First-principles data

Calculations on Sr2GaGeSe5 in Cmc21 with r²SCAN+rVV10 yield a worst-axis ρ<sub>0λ</sub> of 448 ×10⁻¹⁶ Ω m² and a spin polarisation of the current of -3 %.
With HSE06, we obtain for FeV<sub>2</sub>O<sub>6</sub> in P2<sub>1</sub>/c, #14 a calculated band-gap energy of 2.24 eV.
Calculations on Hf substituting for Zr (site 2 of 2) in Y4Zr3O12 in P-1 (1 in 6) with PBEsol (remark: doubtful: two programs disagree under PBEsol) yield a ΔE<sub>sub</sub> of -0.12 eV.
With r2SCAN, we obtain for FeNi<sub>4</sub>Pt in Cmmm, #65 a shear modulus of 99.2 GPa, an elastic modulus of 258 GPa, a Poisson coefficient of 0.30, a crystal density of 11.5 g/cm^3, a bulk modulus of 216 GPa and a universal anisotropic index of 0.78.
Calculations on C<sub>18</sub>H<sub>18</sub>Cl<sub>2</sub>F<sub>4</sub>N<sub>2</sub>Pd in P-1, #2 with r²SCAN+rVV10 yield a stiffness matrix element C<sub>45</sub> of -5.4 GPa, a stiffness matrix element C<sub>46</sub> of -1.9 GPa and a stiffness matrix element C<sub>56</sub> of 0.5 GPa.
With r2SCAN, we obtain for CaNiPdP<sub>2</sub> in I-4m2, #119 an unscreened plasma frequency of 4.81 eV, an RMS Fermi velocity of 5.80 ×10⁵ m/s, a figure of merit ρ<sub>0λ</sub> of 12.5 ×10⁻¹⁶ Ω m², a lowest Drude plasma frequency of 4.28 eV, a ħω_p (max) of 5.72 eV and a product of resistivity and electron mean free path along the most favourable axis of 9.42 ×10⁻¹⁶ Ω m².
With r2SCAN, we obtain for ZrTi<sub>2</sub>Al in Cmcm, #63 a magnetic moment per atom of 0.00 μ_B/atom.
Experimentally, MgO (Fm-3m) has a formation enthalpy of -601.7 kJ/mol (298.15 K, coarse-grained). With HSEsol, we obtain for MgO in Fm-3m a formation energy from the elements of -2.89 eV/atom.
Calculations on a neutral Y vacancy defect in antiperovskite Y<sub>3</sub>InC (Y-rich growth conditions) with r2SCAN yield a defect formation energy (no ionic relaxation) of 4.94 eV.
Calculations on C on O's site in WO3 in P-421m (site 4e at 0.24 0.74 0.51) with HSE06 (remark: further charges may be stable; The perfect crystal gains by a distortion that a defect or a carrier set off in another calculation, so it is probably unstable at 0 K, and these numbers are for the undistorted form) yield a (1+/0) level relative to the valence band maximum of 2.47 eV and a (1+/0) level's depth below the conduction band minimum of 0.01 eV.
With r²SCAN+rVV10, we obtain for chalcopyrite CdSiAs<sub>2</sub> a magnetic moment per atom of 0.00 μ_B/atom.
Calculations on Sb incorporated on the Ge sublattice in ordered Ge<sub>0.3125</sub>Si<sub>0.6875</sub> in P1, #1 (crystallographic site 1a located at 0.49, 0.43, 0.69) with HSE06 (remark: further charges may be stable) yield a (1+/0) level relative to the valence band maximum of 1.05 eV and a (1+/0) level's depth below the conduction band minimum of 0.02 eV.
Calculations on the 1s core orbital of nitrogen in YAl<sub>7</sub>N<sub>8</sub> in Cm, #8 with HSE06 yield a core-level binding energy referenced to the VBM of 393.88 eV.
Calculations on UAu$_2$K$_2$Se$_4$ in C2/m with r²SCAN+rVV10 yield a valence-band effective DOS at 300 K of 4.5e+19 cm^-3, a VB1–VB2 splitting in the spin channel of the VBM of 0.36 eV and an E<sub>VBM</sub> − E<sub>VBM</sub>(opposite spin) of 0.30 eV.
With r2SCAN, we obtain for CaIrZn3 in P4/nmm a shear modulus of 21.0 GPa, an elastic modulus of 57.6 GPa, a Poisson coefficient of 0.37, a crystal density of 7.40 g/cm^3, a bulk modulus of 67.7 GPa and a universal anisotropic index of 2.9.
Calculations on Hf<sub>3</sub>VN in Pm-3m, #221 (at the lattice parameters of Hf<sub>3</sub>TaN) with TM yield a magnetic moment per atom of 0.00 μ_B/atom.